Simulation summary

r²SCAN gives CoNi5Rh4 [C2/m] an E_above_hull of 21 meV/atom, a cohesive energy of 4.96 eV per atom, a N(EF) of 0.87 per eV per atom, a Sommerfeld constant without mass enhancement of 20.5 mJ/(mol K²) and a theoretical density of 10.46 g/cm^3.

r²SCAN gives Ti3Al2 [R-3m] an E_above_hull of 32 meV/atom, a cohesive energy of 4.60 eV per atom, a N(EF) of 0.51 per eV per atom, a Sommerfeld constant without mass enhancement of 6.05 mJ/(mol K²) and a theoretical density of 3.98 g/cm^3.

r²SCAN gives the Rh-Mn-Al compound Rh2MnAl [#123] an E_above_hull of 13 meV/atom, a cohesive energy of 5.26 eV per atom, a N(EF) of 0.44 per eV per atom, a Sommerfeld constant without mass enhancement of 4.16 mJ/(mol K²) and a theoretical density of 8.81 g/cm^3.

r²SCAN predicts that Ce4Pd10In21 [C2/m] has an E_above_hull of 0.0 meV/atom, a cohesive energy of 3.69 eV per atom, a N(EF) of 0.34 per eV per atom, a Sommerfeld constant without mass enhancement of 28.4 mJ/(mol K²) and a theoretical density of 8.89 g/cm^3.

r2SCAN+rVV10 gives Ca5As2 [P-1] an E_above_hull of 73 meV/atom, a cohesive energy of 3.39 eV per atom, a N(EF) of 0.11 per eV per atom, a Sommerfeld constant without mass enhancement of 1.89 mJ/(mol K²) and a theoretical density of 2.75 g/cm^3.

r²SCAN gives the calcium manganese iron arsenide CaMnFeAs2 [#119] an E_above_hull of 77 meV/atom, a cohesive energy of 3.82 eV per atom, a N(EF) of 0.14 per eV per atom, a Sommerfeld constant without mass enhancement of 1.60 mJ/(mol K²) and a theoretical density of 5.14 g/cm^3.

r²SCAN predicts that the Ba-Mg-Au compound BaMg4Au2 [#136] has an E_above_hull of 0.0 meV/atom, a cohesive energy of 2.77 eV per atom, a N(EF) of 0.43 per eV per atom, a Sommerfeld constant without mass enhancement of 7.14 mJ/(mol K²), a theoretical density of 6.23 g/cm^3 and an E_form (SOC) of -0.531 eV per atom.

r2SCAN+rVV10 gives CsK2P2 [C2/m] an E_above_hull of 33 meV/atom, a cohesive energy of 2.42 eV per atom, a N(EF) of 0.51 per eV per atom, a Sommerfeld constant without mass enhancement of 6.05 mJ/(mol K²) and a theoretical density of 2.95 g/cm^3.